| Crystal | Symmetry | Theory | Softest optical mode frequency at q = 0 (negative if unstable) [1/cm] |
|---|---|---|---|
| rhombohedral In2PbBr6 (indium lead bromide) | R3, No. 146 | DFT-LDA | 29.83 |
| BaMgAg2Si | I-4m2 | r2SCAN meta-GGA | 60.24 |